Calculations on the barium cobalt oxide Ba<sub>5</sub>Co<sub>5</sub>O<sub>14</sub> (C2) with r²SCAN+U yield an electron m* (∥ a) of 4.7 mₑ and an electron effective mass along b of 8.7 mₑ.
Calculations on C<sub>10</sub>H<sub>13</sub>N<sub>5</sub>O<sub>4</sub> (P2<sub>1</sub>) with r²SCAN+rVV10 yield an electron m* (∥ a) of 7.4 mₑ and an electron effective mass along b of 24 mₑ.
Calculations on Cu<sub>6</sub>GeMoS<sub>8</sub> (P6<sub>3</sub>mc) with DFT-r2SCAN yield an ab-plane effective electron mass of 5.9 mₑ and an effective electron mass in the c direction of 10 mₑ.
With DFT-r2SCAN, we obtain for LaBiO<sub>2</sub>S (P2<sub>1</sub>/m) an electron effective mass along b of 0.65 mₑ, an electron effective mass m<sub>e</sub>* at 4° to [10−1] of 0.71 mₑ and an electron effective mass m<sub>e</sub>* at 14° to [101] of 4.3 mₑ.
With r²SCAN+U, we obtain for LiMn<sub>2</sub>(PO<sub>4</sub>)<sub>2</sub>·2H<sub>2</sub>O (P1) an electron m* (∥ a) of 3.5 mₑ.
Calculations on the potassium mercury cobalt oxide KHg<sub>2</sub>CoO<sub>4</sub> (I222) with r²SCAN+U yield an electron m* (∥ a) of 0.54 mₑ, an electron effective mass along b of 1.0 mₑ and an effective electron mass in the c direction of 1.1 mₑ.
Calculations on the sodium magnesium bismuth arsenide Na<sub>2</sub>Mg<sub>2</sub>BiAs (P4mm) with r²SCAN+rVV10 yield an ab-plane effective electron mass of 0.13 mₑ and an effective electron mass in the c direction of 0.19 mₑ.
Calculations on TlPbSeI (R3m) with r²SCAN+rVV10 yield an ab-plane effective electron mass of 0.36 mₑ and an effective electron mass in the c direction of 0.69 mₑ.
Calculations on ZrP2S8 (P-4n2) with r²SCAN+rVV10 yield an ab-plane effective electron mass of 9.8 mₑ and an effective electron mass in the c direction of 0.93 mₑ.
With r²SCAN+rVV10, we obtain for C14H12F3NO4 (P-1) an electron effective mass m* along a direction tilted 3° from the reciprocal axis b* of 3.8 mₑ and an electron m* (∥ a) of 18 mₑ.
Calculations on K3TlU2Se6 (C2/m) with r²SCAN+rVV10 yield an electron effective mass along b of 13 mₑ.
With r²SCAN+rVV10, we obtain for the cesium copper uranium selenide CsCuUSe<sub>3</sub> (Cmcm) an effective electron mass in the c direction of 1.2 mₑ and an electron m* (∥ a) of 5.7 mₑ.